DFT results

BaSn2 (space group P-3m1), (10-11) surface
functional: r2SCAN
work function: 3.4 eV

FeNdRu (space group Imma, #74), (101) facet
functional: r2SCAN
work function: 2.7 eV

Mn13Si3 (space group P4mm), (101) surface, ending in Mn7Si over Mn6Si2
functional: r2SCAN
work function: 4.6 eV

CuPtTa (space group Pnma, #62), (103) facet
functional: r2SCAN
work function: 4.7 eV

BRh$_3$Zr (space group Pm$\bar{3}$m, #221), (310) facet
functional: r2SCAN
work function: 4.5 eV

AsInMn (space group P4/nmm, #129), (001) facet
functional: r2SCAN
work function: 4.0 eV

Cr$_5$S$_8$ (space group C2/m, #12), (001) facet, top layer 2 S, then 2 Cr
functional: r2SCAN
work function: 6.0 eV

TbDy2Pd (space group #62), (021) slab
functional: PBEsol
work function: 3.3 eV

F$_2$MnO (space group P2$_1$/c, #14), (010) facet, 7.4 Å thick layer
functional: PBEsol
work function: 5.9 eV

CaGe$_2$Pd$_2$ (space group I4/mmm, #139), (105) facet
functional: r2SCAN
work function: 3.7 eV

Ag$_3$Cu (space group P$\bar{6}$m2, #187), (11$\bar{2}$0) facet, 5.6 Å thick layer
functional: LDA
work function: 4.7 eV

EuSiZn (space group P6$_3$/mmc, #194), (0001) facet, top layer ZnSi, then Eu
functional: r2SCAN
work function: 4.8 eV